DFT results

1. Al$_8$HfZr$_3$ (P3m1): DFT-r2SCAN volume of the unit cell 209.5 Å³, number of atoms in the cell 12
2. fcc copper: r²SCAN+rVV10 unit cell volume (4 atoms) 45.18 Å³, volume per atom 11.30 Å³
3. Al$_2$Li$_3$ (R$\bar{3}$m): DFT-r2SCAN cell volume V (hexagonal axes) 242.4 Å³, number of atoms in the cell 15
4. hexagonal vanadium disilicide: revPBE+D3 unit cell volume 107.4 Å³, number of atoms in the cell 9, volume per atom 11.93 Å³
5. Au$_4$MoO$_4$ (P2$_1$/c): DFT-r2SCAN unit cell volume 1063 Å³, number of formula units Z 8
6. Cd$_3$Se$_2$Te$_2$Zn (Cmm2): Stillinger-Weber (force field) cell volume (16 atoms) 469.4 Å³
7. AsGa$_2$P (Pmn2$_1$): DFT-r2SCAN volume of the conventional unit cell (8 atoms) 171.7 Å³
8. AsB$_4$P$_3$ (P$\bar{4}$3m): r²SCAN+rVV10 unit-cell volume 96.72 Å³, number of atoms in the cell 8
9. zirconium silicate (I4$_1$/amd): BEEF-vdW conventional cell volume (24 atoms) 269.5 Å³, volume per atom 11.23 Å³
10. CFe$_2$SnW (P4/mmm): PET-OMat-S (machine-learned potential) unit cell volume (5 atoms) 65.54 Å³
11. Ca$_3$MgS$_4$ (Cmmm): DFT (LDA) cell volume V (16 atoms) 326.3 Å³
12. cerussite (PbCO3) (Pnma): MACE-MPA-0 (machine-learned potential) volume of the unit cell 287.2 Å³, number of formula units Z 4
13. RbSe$_6$Te$_2$ (R$\bar{3}$m): DFT-r2SCAN conventional cell volume (hexagonal axes, 54 atoms) 1903 Å³, volume per atom 35.24 Å³
14. Ge$_2$SeTe (R$\bar{3}$m): PET-OMAD-S (machine-learned potential) cell volume V (hexagonal axes) 564.7 Å³, number of atoms in the cell 24
15. GeInTe$_2$ (R$\bar{3}$m): DFT-r2SCAN cell volume (hexagonal axes) 339.9 Å³, number of formula units Z 3
16. AgCNO (R3m): DFT-PBEsol unit cell volume (hexagonal axes) 175.5 Å³, number of atoms in the cell 12
17. AgPt (P4/nmm): HSE12 unit cell volume (4 atoms) 64.76 Å³
18. BaO$_6$TiY$_2$ (P2$_1$): DFT-r2SCAN unit cell volume 309.6 Å³, number of formula units Z 2
19. Cu$_3$PtY$_3$ (Imm2): DFT-r2SCAN unit cell volume 290.8 Å³, number of formula units Z 2, volume per atom 20.77 Å³
20. CTiV$_2$ (Cmcm): DFT-r2SCAN cell volume V 183.9 Å³, number of formula units Z 4, volume per atom 11.49 Å³
21. C$_2$HgN$_2$ (I$\bar{4}$2d): HSE06+D3(BJ) cell volume V (40 atoms) 812.5 Å³
22. Al$_2$Ti (P6$_4$22): r²SCAN+SOC conventional cell volume (9 atoms) 149.8 Å³, volume per atom 16.65 Å³
23. LaB6 (Pm-3m): DFT-r2SCAN cell volume (7 atoms) 71.60 Å³
24. rock-salt cadmium selenide: DFT-r2SCAN unit cell volume (8 atoms) 184.3 Å³